formula	symmetry	method	shear modulus G [GPa]	Young's modulus E [GPa]	Poisson coefficient	ρ_calc [g/cm^3]	bulk modulus [GPa]	universal anisotropic index
Au3AlBi2	Pm	r2SCAN meta-GGA	21.3	58.5	0.37	13	76.0	1.5